Simulation summary

- Cd3GaInO8Sn (No. 8): MACE-MPA-0 (machine-learned potential) unit cell volume (Z = 2) 394.2 Å³
- BaGaInMg2 (No. 42): r²SCAN unit cell volume (Z = 4) 556.5 Å³
- CsCuThTe3 (Cmcm): r²SCAN+rVV10 unit cell volume 862.3 Å³, number of formula units Z 4, volume per atom 35.93 Å³
- CrPd2V5 (No. 115): GGA-PBEsol unit cell volume (8 atoms) 105.9 Å³
- Pb5S2I6 (C2/m): GGA-PBE unit cell volume 1015 Å³, number of atoms in the cell 26
- AuGaTe2 (I-42d): SOGGA unit cell volume (16 atoms) 465.1 Å³
- double perovskite MgO6Sr2Te (No. 87): r²SCAN unit cell volume 248.8 Å³, number of formula units Z 2
- NbTi3Si8 (Pmm2): RPBE unit cell volume (12 atoms) 177.4 Å³, volume per atom 14.79 Å³
- AlCsSi (No. 194): GGA-PBEsol unit cell volume (Z = 2) 190.5 Å³
- CdMgS3Zn (No. 156): PET-OMAD-S+D3(BJ) (machine-learned potential) unit cell volume (Z = 2) 257.6 Å³
- orthorhombic yttrium nickelate perovskite: GGA-PBE unit cell volume 215.4 Å³, number of formula units Z 4
- MnO6Sr2Zr (No. 123): GGA-PBE (remark: not the ground state) unit cell volume 130.6 Å³, number of atoms in the cell 10
- NdPd6Th (No. 123): r²SCAN unit cell volume 145.6 Å³, number of atoms in the cell 8
- FNSiSnSr6 (No. 216): SG4 unit cell volume 1076 Å³, number of formula units Z 4
- Au2CoIn2 (No. 156): GGA-PBEsol unit cell volume 92.94 Å³, number of formula units Z 1
- Pt5CdSi (P4/mmm): r²SCAN unit cell volume 111.0 Å³, number of formula units Z 1
- As2In7P2Sb3 (No. 119): PET-MAD-S 1.6 (machine-learned potential) unit cell volume (28 atoms) 846.5 Å³, volume per atom 30.23 Å³
- BaSrZr2O6 (Amm2): GGA-PBEsol unit cell volume 287.8 Å³, number of formula units Z 2
- rutile nickelous fluoride (No. 136): revPBE unit cell volume (Z = 2) 71.64 Å³
- BBa3O3P (No. 194): GGA-PBEsol unit cell volume 346.1 Å³, number of atoms in the cell 16, volume per atom 21.63 Å³
- VCo3Zn2 (P-3m1): r²SCAN unit cell volume 69.96 Å³, number of formula units Z 1
- Fe3Zn (No. 166): HSE unit cell volume (hexagonal axes, Z = 3) 155.7 Å³, volume per atom 12.97 Å³
- CdP4 (cadmium tetraphosphide) (No. 14): optB88-vdW unit cell volume 210.1 Å³, number of atoms in the cell 10, volume per atom 21.01 Å³
- Ag5CaMg (No. 119): PET-OMAD-S (machine-learned potential) unit cell volume (Z = 2) 267.6 Å³
- Cu8Ga4HfMn2Ti (No. 139): GGA-PBEsol unit cell volume 421.9 Å³, number of formula units Z 2, volume per atom 13.19 Å³
- V14MoAl (Cmmm): r²SCAN unit cell volume 437.1 Å³, number of atoms in the cell 32
- HLiO6V2 (No. 146): r²SCAN unit cell volume (hexagonal axes, 30 atoms) 258.9 Å³
- TlV4O8 (Cm): r²SCAN+U unit cell volume 296.4 Å³, number of atoms in the cell 26
- GeO16Si6Sn (No. 5): SevenNet-0 (machine-learned potential) unit cell volume 769.4 Å³, number of formula units Z 2, volume per atom 16.03 Å³
- Fe2WO6 (Pbcn): r²SCAN+U unit cell volume 381.2 Å³, number of formula units Z 4
- ClCsI (No. 139): r²SCAN+rVV10 unit cell volume (Z = 4) 525.0 Å³, volume per atom 43.75 Å³
- Hf2S3Se3W (No. 156): r²SCAN+rVV10 unit cell volume (Z = 1) 199.0 Å³